Formula; Symmetry; Theory; Result
CaUTaO6; P-31c; r²SCAN+U; magnetic polarization J 0.090 T
CsTiSn2Cl8; P-1; r²SCAN+U+rVV10; magnetic polarization J 0.033 T
ZrMn3B2; P6/mmm; r2SCAN; "magnetic polarization J 0.98 T; spin polarization at the Fermi level -35 %"
Ti2NbMn3; P4/mmm; r2SCAN; "magnetic polarization J 0.26 T; spin polarization at the Fermi level -55 %"
Li4MnPu3Se8; R-3m; r2SCAN; "magnetic polarization J 0.60 T; spin polarization at the Fermi level 100 %"
TiMnGe; P-62m; r2SCAN; "magnetic polarization J 0.66 T; spin polarization at the Fermi level 22 %"
Zr5Ga3; P63/mcm; r2SCAN; "magnetic polarization J 0.085 T; spin polarization at the Fermi level -13 %"
ZnV3O(PO4)3; P2_1/m; r²SCAN+U; magnetic polarization J 0.10 T